crystal  space group  method  remark  result
CaLa2ZrO6  R3  GGA-PBEsol  -  volume of the unit cell (hexagonal axes) 441.7 Å³; number of formula units Z 3
Ti₂MoCu  P4/mmm, tetragonal  r²SCAN  -  unit cell volume 60.29 Å³; number of formula units Z 1
LuNbAl₄  F-43m, cubic  B3PW91  -  unit-cell volume (Z = 4) 415.9 Å³; volume per atom 17.33 Å³
TaMnRuAl  F-43m, cubic  DFT-LDA  -  cell volume V 214.8 Å³; number of formula units Z 4; volume per atom 13.42 Å³
KScSiSe₂S₂  P2₁, monoclinic  GGA-PBEsol  -  unit cell volume (14 atoms) 338.0 Å³; volume per atom 24.14 Å³
Y4CGa2  I4/mmm  r2SCAN+D3(BJ)-ATM  -  unit cell volume 333.4 Å³; number of atoms in the cell 14; volume per atom 23.82 Å³
BAsS₃  P2₁3, cubic  r²SCAN  -  unit-cell volume (Z = 4) 613.6 Å³
FeCo₂Ge₄  C2/m, monoclinic  MACE-MPA-0 (machine-learned potential)  -  unit cell volume (14 atoms) 207.3 Å³
SrMg2P2  P-3m1  r²SCAN  -  unit cell volume (Z = 1) 115.9 Å³; volume per atom 23.17 Å³
TaCo₅  Cmmm, orthorhombic  GGA-PBEsol  -  conventional cell volume (Z = 2) 135.2 Å³
1T-VTe2  P-3m1  DFT-LDA  doubtful  volume of the unit cell (Z = 1) 68.62 Å³
AgLuTe₂  P-3m1, trigonal  GGA-PBEsol  -  cell volume V 106.0 Å³; number of formula units Z 1
LaMnON  R-3m, rhombohedral  r²SCAN  -  volume of the unit cell (hexagonal axes) 359.5 Å³; number of formula units Z 6; volume per atom 14.98 Å³
Mg₂ScSn  P4/mmm, tetragonal  GGA-PBEsol  -  unit-cell volume 84.95 Å³; number of atoms in the cell 4; volume per atom 21.24 Å³
Zr₆GaP₂  P-62m, hexagonal  PET-OMat-S (machine-learned potential)  -  unit cell volume (9 atoms) 174.3 Å³; volume per atom 19.37 Å³
HfZr2Ti3Nb3Pd3  Cmm2  GGA-PBEsol  -  unit-cell volume (24 atoms) 415.0 Å³